DFT results

According to r²SCAN, Al2CuLaSi (space group No. 107) has a wavelength at the reflectance minimum of 610 nm and a reflectance at the dip of 52 %.
At the r2SCAN+rVV10 with HSE06 band edges level, the hydrogen interstitial (H_{i}) in orthorhombic silicon diarsenide (in the growth that favours it most) shows a defect formation energy ΔHD,q (q = +1, EF = EV) of 0.93 eV, a defect formation energy ΔHD,q (q = 0, EF = EV) of 2.29 eV and a defect formation energy ΔHD,q (q = -1, EF = EV) of 2.44 eV.
At the r2SCAN+U shifted to the HSE06 gap level, strontium iron niobate (Sr2FeNbO6) (space group No. 225) shows a photon energy at which the direct absorption coefficient reaches 10 μm⁻¹ of 4.33 eV, an α_direct at λ = 589 nm of 0.00 per μm and an ideal solar cell efficiency for a 0.5 μm thick absorber with direct absorption only of 0.9 %.
At the r2SCAN+rVV10 level, CsPrTe3Zn (space group No. 63) (remark: 4f levels left out) shows an E above hull of 0.0 meV atom⁻¹, a theoretical density of 5.33 g/cm³ and a spin-orbit-corrected formation energy per atom of -1.294 eV atom⁻¹. As measured, it has a density of 5.379 g/cm³ (orthorhombic, 153 K, calculated from X-ray cell).
According to r2SCAN+rVV10 with HSE06 band edges, manganese substituting for gallium (Mn_{Ga}) in CdGa4Sb4Se (space group No. 160) (site 3a at 0 0 0.4) (remark: further charges may be stable) has a no. of unpaired electrons for defect charge -1 of 5.
At the r²SCAN level, CoPt8V2 (space group No. 12) shows a highest pure quadrupole resonance frequency of cobalt of 7.47 MHz.
According to r²SCAN, Pt6Ir4AlCo (space group Amm2) (remark: not the ground state) has a volume of 14.5 Å³ per atom.
According to r²SCAN, GdPRu2Si (space group No. 107) has a plasma energy ħω_p of 4.22 eV, an rms band velocity at the Fermi level of 5.86 ×10⁵ m/s, a ρ0 × λ of 16.9 ×10⁻¹⁶ Ω m², a ħω_p,min of 3.62 eV, a Drude plasma energy (maximum over directions) of 5.22 eV and a resistivity × MFP along the best axis of 11.3 ×10⁻¹⁶ Ω m².
According to r²SCAN, BaZnSiO4 (space group Cm) has a volume of 15.7 Å³ per atom.
According to r²SCAN, GeO4Ti (space group No. 65) has an E_form of -2.56 eV atom⁻¹.
At the r²SCAN level, CNSn2V4 (space group No. 164) shows a V-3d N(EF) per eV per V atom of 0.88, a Sn-5s N(EF) per eV per Sn atom of 0.019, a Sn-5p N(EF) per eV per Sn atom of 0.19, a C-2p N(EF) per eV per C atom of 0.056 and a N-2p N(EF) per eV per N atom of 0.082.
According to r²SCAN, UCo2Si2 (space group Fmmm) (+3% biaxial strain in the (001) plane, other dimensions held) (remark: doubtful) has an E_strained − E_unstrained of 27.30 meV atom⁻¹ and an avg. in-plane stress (+ = tension) of 9.189 GPa.